DFT results

| crystal | symmetry | functional | result |
|---|---|---|---|
| aluminium antimonide | - | r2SCAN+rVV10 | cell volume (8 atoms) 233.5 Å³ |
| Sc3FeC4 | Immm | DFT-r2SCAN | volume of the conventional unit cell (Z = 2) 179.4 Å³; volume per atom 11.21 Å³ |
| rhombohedral BaPtH6 | R-3m, rhombohedral | DFT-r2SCAN | unit-cell volume (hexagonal axes) 286.8 Å³; number of formula units Z 3 |
| tetragonal rubidium hexachlorotellurate(IV) | I4/m, tetragonal | DFT-r2SCAN | unit cell volume 545.2 Å³; number of formula units Z 2 |
| hexagonal PdSn | P6_3/mmc, hexagonal | DFT-PBEsol | cell volume 78.99 Å³; number of atoms in the cell 4 |
| rocksalt lanthanum monosulphide | - | DFT-r2SCAN | cell volume 204.2 Å³; number of formula units Z 4; volume per atom 25.52 Å³ |
| hexagonal DyCuAl | P-62m, hexagonal | DFT-r2SCAN | unit cell volume 169.1 Å³; number of formula units Z 3 |
| orthorhombic bismuth(III) oxychloride | Pnma, orthorhombic | PET-OMAD-S+D3(BJ) (machine-learned potential) | unit cell volume (Z = 4) 219.4 Å³ |
| orthorhombic Cu3Zn5O8 | Amm2, orthorhombic | DFT (LDA) | unit cell volume (32 atoms) 357.1 Å³ |
| trigonal HfSn4S4Se6 | P3m1, trigonal | rev-vdW-DF2 | volume of the unit cell (15 atoms) 371.7 Å³ |
| orthorhombic boron nitride | Amm2, orthorhombic | r2SCAN+D4 | volume of the unit cell 95.04 Å³; number of formula units Z 6; volume per atom 7.920 Å³ |
| cubic Ba3Ru4Sn13 | Pm-3n, cubic | DFT-r2SCAN | unit cell volume (40 atoms) 1013 Å³ |
| rhombohedral La8Ir3PtAu4 | R-3m, rhombohedral | DFT-r2SCAN | cell volume (hexagonal axes) 1350 Å³; number of formula units Z 3 |
| TiFeSb | F-43m | DFT-r2SCAN | volume of the conventional unit cell (Z = 4) 216.0 Å³ |
| rhombohedral CsAcTe2 | R-3m, rhombohedral | DFT-HSE06 | unit cell volume (hexagonal axes, Z = 3) 556.9 Å³; volume per atom 46.40 Å³ |
| cubic Cr3Mo5 | Im-3m, cubic | DFT-PBEsol | unit cell volume (Z = 2) 221.6 Å³; volume per atom 13.85 Å³ |